Calculated properties

Ni₄CuTi (R3m) | DFT-r2SCAN | density of states within about 0.4 eV of the Fermi energy 1.028 states/eV per atom | GH 94.30 GPa | VRH Young's modulus 244.8 GPa | mixing energy relative to TiCu₅ and TiNi₅ in the F4̄3m structure 5.173 meV per atom | Poisson's ratio (Voigt–Reuss–Hill average) 0.298 | longitudinal sound velocity vl (polycrystalline) 6.300 km/s
γ2-Al₈Mn₅ (R3m), neutral Mn-site vacancy, 3a position, fractional coordinates 0, 0, 0, manganese-rich environment | DFT-r2SCAN (remark: ends as Al on Mn's site beside a vacancy of Al) | unrelaxed defect formation energy 2.09 eV | change in net magnetic moment 2.6 μ_B
Ti₅Al₂N₃ (R3̄m) | DFT-r2SCAN | elastic tensor component C11 355 GPa | elastic tensor component C12 85.6 GPa | elastic tensor component C13 105 GPa | elastic tensor component C33 335 GPa | elastic tensor component C44 140 GPa | elastic tensor component C14 -9.8 GPa
GaSiTe₃ (P3̄1m) | r2SCAN + spin-orbit coupling (remark: The undoped crystal's own electrons and holes change the coefficient by 10 μV/K or more up to 10¹⁸ per cm³ at 300 K, up to 10¹⁹ at 600 K and up to 10²⁰ at 900 K, and the second set's often at heavier doping and lower temperature too. Those values, of which some even have their sign reversed, hang on the gap, and on giving electrons and holes the same relaxation time. r2SCAN usually makes a gap too narrow. HSE06 gives these bands a gap of 0.42 eV) | undoped electrical conductivity over relaxation time at 300 K 0.087 ×10¹⁸ per Ω m s | undoped electrical conductivity over relaxation time at 600 K 1.2 ×10¹⁸ per Ω m s | undoped electrical conductivity over relaxation time at 900 K 4.0 ×10¹⁸ per Ω m s
Li(110)/Al-terminated 312 MAX-type Ti₃AlC₂(0001) | r2SCAN+rVV10 | interfacial work of separation 1.89 J m-2 | work of adhesion (limited to the metal's work of cohesion) 1.10 J m-2 | contact angle 0 degrees | interfacial distance 2.25 Å
ZrTl₄S₄ (P1̄) | r2SCAN+rVV10 | bulk modulus 28 GPa
SnIr₂Ca₂ (C2/c) | DFT-r2SCAN | ħω_p 1.92 eV | square root of the mean-square Fermi velocity 4.16 ×10⁵ m/s | product of electrical resistivity ρ and carrier mean free path λ 62.0 ×10⁻¹⁶ Ω m² | lowest Drude plasma frequency 1.23 eV | max. plasma freq. 2.61 eV | ρλ product along the best axis 35.5 ×10⁻¹⁶ Ω m²
LaPtTe (P-6m2) | DFT-r2SCAN | lowest q = 0 optical phonon frequency ν_opt (minus sign if imaginary) -41.84 cm^-1
V4W (R-3m), at 12 GPa | DFT-r2SCAN | atomic volume 13.1 Å^3/atom
Bi2Mg10Te7 (Cmc21) | r2SCAN+rVV10 | mass per unit volume 4.17 g/cm3 | cohesive energy (E_coh) 2.93 eV atom⁻¹
Al₂Zn₂Ba (I4/mmm) | DFT-r2SCAN | pressure coefficient dω/dp of the highest optical phonon 6.2 cm-1/GPa | Grüneisen constant of the highest-frequency vibration 1.50 | minimum mode Grüneisen parameter for frequencies at or above 50 cm-1 1.3 | K0 54 GPa
BeP₂ (P4₁2₁2), n-type carriers | r2SCAN + spin-orbit coupling | S (600 K, doping 1e+18 cm⁻³) -624 μV/K | S (600 K, doping 1e+19 cm⁻³) -426 μV/K | S (600 K, doping 1e+20 cm⁻³) -230 μV/K | S (600 K, doping 1e+21 cm⁻³) -73 μV/K
dehydrated dioptase (CuSiO₃), absolute temperature 600 K | DFT-r2SCAN | third- to second-order force ratio F3/F2 in percent at classical thermal displacements 20 | percent of heat-carrying phonon scattering due to four-phonon processes 25 | 100 × κC/(κP + κC) 19
SnTe5 (P2/m) | r2SCAN+rVV10 | Bader volume averaged over Sn sites 24.4 Å^3 | Bader volume averaged over Te sites 33.7 Å^3
Ga₃Sc (R3̄m) | DFT-r2SCAN | PDOS(EF) of scandium 3d orbitals per eV per atom of Sc 0.40 | PDOS(EF) of gallium 4s orbitals per eV per atom of Ga 0.045 | PDOS(EF) of gallium 4p orbitals per eV per atom of Ga 0.16
GaNb₆C₄ (P6₃/mmc) | r2SCAN, from the optical spectrum | intraband plasma frequency 3.07 eV
TiLiP₂O₇ (P2₁) | r2SCAN+U | elastic tensor component C11 141 GPa | elastic tensor component C12 47.2 GPa | elastic tensor component C13 46.9 GPa | elastic tensor component C22 118 GPa | elastic tensor component C23 58.5 GPa | elastic tensor component C33 123 GPa
diamond (C), Cr in an interstitial position | r2SCAN with HSE06 band edges | (2-/-) charge transition level below the CBM 0.06 eV
Nb7Rh (R-3m) | DFT-r2SCAN | Fermi-level density of states 0.74 per eV per atom
Sc₂NH₂ (P3̄m1) | DFT-r2SCAN | atomic volume 9.8 Å^3/atom
K2Tl4O7 (P-31m) | r2SCAN shifted to the HSE06 gap | calculated E_onset − Eg 0.21 eV | photon energy at which the direct absorption coefficient reaches 10 μm⁻¹ 2.28 eV | coefficient of direct absorption for 589 nm light 8.9 per μm | ideal solar cell efficiency η (thickness L = 0.5 μm, direct absorption) 26.8 %
MgSeO4 (Cmce) | DFT-r2SCAN | mean phonon frequency ⟨ω⟩ for Mg atoms 255 cm^-1 | mean phonon frequency ⟨ω⟩ for Se atoms 348 cm^-1 | mean phonon frequency ⟨ω⟩ for O atoms 461 cm^-1
largely disordered Tc₃Pb on an a-Al₂O₃ substrate, with 4.5 interfacial O atoms per nm² | r2SCAN with HSE06 band edges (remark: a learned potential made the glass; doubtful) | Schottky barrier Φp 3.444 eV
Pt₂Ge(101̄0) on top of CaTiSiO₅(100) | r2SCAN+rVV10 (remark: this method failed a lab check: work of separation) | interfacial work of separation 0.80 J m-2
Zn₉Ni₃Zr (C2/m) | DFT-r2SCAN (remark: metallic, and in good metals electrons carry most of the heat) | K/μ 2.00 | longitudinal sound velocity 5.17 km/s | transverse acoustic velocity 2.83 km/s | average sound velocity 3.16 km/s | Debye characteristic temperature 394 K | κL,min 1.1 W m⁻¹ K⁻¹
In₂HfMg (P4/mmm) | DFT-r2SCAN | reflectance at 450 nm 56 % | reflectance at 550 nm 56 % | reflectance at 633 nm 57 % | reflectance at 650 nm 57 %
MgBaF₄ (Cmc2₁), (010) surface, 21.9-Å-thick slab | BEEF-vdW | CBM depth below vacuum 1.78 eV
Al₂Zn₇ (P3̄1m) | DFT-r2SCAN (remark: metallic, and in good metals electrons carry most of the heat) | K/μ 3.21 | longitudinal sound velocity 4.43 km/s | transverse acoustic velocity 2.08 km/s | average sound velocity 2.34 km/s | Debye characteristic temperature 284 K | κL,min 0.79 W m⁻¹ K⁻¹
TaLaCa₂O₆ (R3̄) | r2SCAN shifted to the HSE06 gap | photon energy at which the direct absorption coefficient reaches 1 μm⁻¹ 5.68 eV | calculated E_onset − Eg 0.33 eV | photon energy at which the direct absorption coefficient reaches 10 μm⁻¹ 5.90 eV | coefficient of direct absorption for 589 nm light 0.00 per μm | ideal solar cell efficiency η (thickness L = 0.5 μm, direct absorption) 0.0 %
Fe₂TlS₃ (P2₁/m), (101̄) surface, Tl-terminated, with S beneath | DFT-r2SCAN | outward relaxation of surface Tl atoms relative to the slab center -0.51 Å
Ca2ZnSi3 (Fmmm), (111) surface, ending in ZnSi over 2 Ca | DFT-r2SCAN | outward relaxation of surface Si atoms relative to the slab center -0.04 Å | outward relaxation of surface Zn atoms relative to the slab center -0.07 Å
NpCe₃O₈ (R3̄m) | DFT-r2SCAN | conduction-band effective mass 13.00 m₀